Calculated properties

When negative charge carriers (e⁻) in ScTlS2 (space group P63/mmc, no. 194) is calculated with r2SCAN + spin-orbit coupling (remark: The undoped crystal's own electrons and holes change the coefficient by 10 μV/K or more up to 10¹⁸ per cm³ at 900 K, and the second set's often at heavier doping and lower temperature too. Those values hang on the gap, and on giving electrons and holes the same relaxation time. r2SCAN usually makes a gap too narrow. HSE06 gives these bands a gap of 1.27 eV), the Seebeck coefficient at room temperature and a carrier concentration of 1e+18 cm⁻³ is -602 uV/K, the Seebeck coefficient at room temperature and a carrier concentration of 1e+19 cm⁻³ is -408 uV/K, the Seebeck coefficient at room temperature and a carrier concentration of 1e+20 cm⁻³ is -238 uV/K and the Seebeck coefficient at room temperature and a carrier concentration of 1e+21 cm⁻³ is -109 uV/K.

We ran r2SCAN with HSE06's shift on amorphous Hf80Mg12Sr8 oxynitride with 6% N (remark: a learned potential made the glass) and found that its computed Tauc-plot optical bandgap is 4.71 eV and its optical constant n at 633 nm is 2.089.